compound & symmetry & system & method & result \\
\hline
TaS2 & R-3m & +0.75% shear strain between [11-20] and [0001] & MN12-L & density of electronic states g(E) within roughly 0.2 eV on either side of the Fermi level 0.495 states/eV per atom; Fermi velocity averaged over the Fermi surface 5.357 10⁵ m/s \\
BaAgIn2Ge & Imm2 & - & HSE12s & density of electronic states g(E) within roughly 0.2 eV on either side of the Fermi level 0.223 states/eV per atom \\